Simulation summary

Formula; Space group; Theory; Electron λ_mfp (300 K, r2SCAN) [nm]
Pt₄Mg₂Si; I4/mmm, no. 139; phonons alone in r²SCAN, at 300 K; 21.8
Ir2TaAl; I4/mmm; phonons alone in r²SCAN, at 300 K; 11.6
PtPd₂Mg₂Na; P4/mmm, no. 123; phonons alone in r²SCAN, at 300 K; 42.7
In₂CdMg₂Na; P4/mmm, no. 123; phonons alone in r²SCAN, at 300 K; 12.8
AlY₂Si₂; Immm, no. 71; phonons alone in r²SCAN, at 300 K; 7.7
NiAcGe₂Si; I4mm, no. 107; phonons alone in r²SCAN, at 300 K; 15.3
Ag₂MgLi; Fm-3m, no. 225; phonons alone in r²SCAN, at 300 K; 15.6
ZrIn3; Pm-3m; phonons alone in r²SCAN, at 300 K; 5.5
Sn₂Pt₃Li; R-3m, no. 166; phonons alone in r²SCAN, at 300 K; 11.7
TaTi₂C₃; Immm, no. 71; phonons alone in r²SCAN, at 300 K; 7.8
PdLi₄H₄; I4/mmm, no. 139; phonons alone in r²SCAN, at 300 K; 39.2
Zn₂Pd₃Sr; P6/mmm, no. 191; phonons alone in r²SCAN, at 300 K; 20.7